Formula	Space group	Method	Result
BaSn4Sb2	R-3m	r²SCAN+rVV10	interband ε2 (0.5 eV) 63; interband ε2 (0.75 eV) 35; interband ε2 (1 eV) 27; interband ε2 (1.25 eV) 26; interband ε2 (1.5 eV) 40; interband ε2 (2 eV) 30
Ti2Te	Cmcm	DFT-r2SCAN	interband ε2 (3 eV) 13; interband ε2 (5 eV) 9.8
ScNiRuAl	F-43m	DFT-r2SCAN	interband ε2 (0.5 eV) 107; interband ε2 (0.75 eV) 76; interband ε2 (1 eV) 43; interband ε2 (1.25 eV) 26; interband ε2 (1.5 eV) 15; interband ε2 (2 eV) 13
Y2AgSe	R-3m, No. 166	r²SCAN+rVV10	interband ε2 (3 eV) 6.2; interband ε2 (5 eV) 8.3
LaYIrGa	Amm2, No. 38	DFT-r2SCAN	interband ε2 (0.5 eV) 49; interband ε2 (0.75 eV) 36; interband ε2 (1 eV) 30; interband ε2 (1.25 eV) 31; interband ε2 (1.5 eV) 21; interband ε2 (2 eV) 17
Nb2V3Si	R-3m	DFT-r2SCAN	interband ε2 (0.5 eV) 115; interband ε2 (0.75 eV) 64; interband ε2 (1 eV) 36; interband ε2 (1.25 eV) 38; interband ε2 (1.5 eV) 33; interband ε2 (2 eV) 35
LaAuZn2In	I-4m2	DFT-r2SCAN	interband ε2 (0.5 eV) 72; interband ε2 (0.75 eV) 53; interband ε2 (1 eV) 26; interband ε2 (1.25 eV) 17; interband ε2 (1.5 eV) 14; interband ε2 (2 eV) 16
Mg4Rh7Sb6	Im-3m, No. 229	DFT-r2SCAN	interband ε2 (3 eV) 12; interband ε2 (5 eV) 9.4
Y3Cu2Al4	C2/m	DFT-r2SCAN	interband ε2 (3 eV) 12; interband ε2 (5 eV) 8.2
SrPd4Si	Pmma, No. 51	DFT-r2SCAN	interband ε2 (0.5 eV) 36; interband ε2 (0.75 eV) 38; interband ε2 (1 eV) 39; interband ε2 (1.25 eV) 32; interband ε2 (1.5 eV) 28; interband ε2 (2 eV) 19
Mg2Pd2Au	C2/m	DFT-r2SCAN	interband ε2 (3 eV) 8.0; interband ε2 (5 eV) 4.5
Ba2Pd6Sb	C2/m, No. 12	DFT-r2SCAN	interband ε2 (0.5 eV) 52; interband ε2 (0.75 eV) 26; interband ε2 (1 eV) 21; interband ε2 (1.25 eV) 19; interband ε2 (1.5 eV) 16; interband ε2 (2 eV) 13
YCoGa3Ge	I4mm	DFT-r2SCAN	interband ε2 (0.5 eV) 53; interband ε2 (0.75 eV) 45; interband ε2 (1 eV) 28; interband ε2 (1.25 eV) 27; interband ε2 (1.5 eV) 30; interband ε2 (2 eV) 28
Ba4SnP	P4/mmm, No. 123	DFT-r2SCAN	interband ε2 (3 eV) 10; interband ε2 (5 eV) 5.2
CaPd4Ga2	P42/mnm	DFT-r2SCAN	interband ε2 (3 eV) 9.0; interband ε2 (5 eV) 4.4
Ca2Pd2Ge3	Cmcm, No. 63	DFT-r2SCAN	interband ε2 (0.5 eV) 25; interband ε2 (0.75 eV) 21; interband ε2 (1 eV) 19; interband ε2 (1.25 eV) 17; interband ε2 (1.5 eV) 19; interband ε2 (2 eV) 14
YPdAu2	Pmmn	DFT-r2SCAN	interband ε2 (0.5 eV) 23; interband ε2 (0.75 eV) 30; interband ε2 (1 eV) 26; interband ε2 (1.25 eV) 25; interband ε2 (1.5 eV) 21; interband ε2 (2 eV) 14
Hf4CN	I4_1md, No. 109	DFT-r2SCAN	interband ε2 (0.5 eV) 31; interband ε2 (0.75 eV) 18; interband ε2 (1 eV) 19; interband ε2 (1.25 eV) 16; interband ε2 (1.5 eV) 16; interband ε2 (2 eV) 13
V3GeC	Cmcm, No. 63	DFT-r2SCAN	interband ε2 (3 eV) 13; interband ε2 (5 eV) 12
Hf2TiRh5	Pbam, No. 55	DFT-r2SCAN	interband ε2 (0.5 eV) 52; interband ε2 (0.75 eV) 60; interband ε2 (1 eV) 39; interband ε2 (1.25 eV) 32; interband ε2 (1.5 eV) 27; interband ε2 (2 eV) 23
Sc2CrC3	Pbam, No. 55	DFT-r2SCAN	interband ε2 (3 eV) 9.0; interband ε2 (5 eV) 9.2
DyFeSi	P4/nmm, No. 129	DFT-r2SCAN	interband ε2 (3 eV) 11; interband ε2 (5 eV) 8.3
SrRhPdSn2	P4/nmm, No. 129	DFT-r2SCAN	interband ε2 (3 eV) 7.0; interband ε2 (5 eV) 6.7
Hf2Pt3Au3	R32, No. 155	DFT-r2SCAN	interband ε2 (0.5 eV) 41; interband ε2 (0.75 eV) 33; interband ε2 (1 eV) 23; interband ε2 (1.25 eV) 21; interband ε2 (1.5 eV) 17; interband ε2 (2 eV) 22
LiCu2Sn	P6_3/mmc, No. 194	DFT-r2SCAN	interband ε2 (0.5 eV) 11; interband ε2 (0.75 eV) 13; interband ε2 (1 eV) 7.0; interband ε2 (1.25 eV) 5.9; interband ε2 (1.5 eV) 11; interband ε2 (2 eV) 5.1
SrCuAu4Zn2	R-3m, No. 166	DFT-r2SCAN	interband ε2 (3 eV) 5.3; interband ε2 (5 eV) 3.5
NbNiRhPt	I-4m2, No. 119	DFT-r2SCAN	interband ε2 (0.5 eV) 60; interband ε2 (0.75 eV) 38; interband ε2 (1 eV) 34; interband ε2 (1.25 eV) 32; interband ε2 (1.5 eV) 27; interband ε2 (2 eV) 31
ScHf2Zr7	Immm, No. 71	DFT-r2SCAN	interband ε2 (0.5 eV) 89; interband ε2 (0.75 eV) 56; interband ε2 (1 eV) 36; interband ε2 (1.25 eV) 31; interband ε2 (1.5 eV) 28; interband ε2 (2 eV) 23
SrMnCoP2	I-4m2, No. 119	DFT-r2SCAN	interband ε2 (0.5 eV) 16; interband ε2 (0.75 eV) 16; interband ε2 (1 eV) 15; interband ε2 (1.25 eV) 16; interband ε2 (1.5 eV) 15; interband ε2 (2 eV) 11
Pd9Al2Te	P4/mmm	DFT-r2SCAN	interband ε2 (3 eV) 13; interband ε2 (5 eV) 5.3
Sc2Ga9Al	P4/mmm	DFT-r2SCAN	interband ε2 (0.5 eV) 165; interband ε2 (0.75 eV) 111; interband ε2 (1 eV) 80; interband ε2 (1.25 eV) 59; interband ε2 (1.5 eV) 51; interband ε2 (2 eV) 34
BaSrPd	P3m1, No. 156	r²SCAN+rVV10	interband ε2 (3 eV) 4.6; interband ε2 (5 eV) 3.3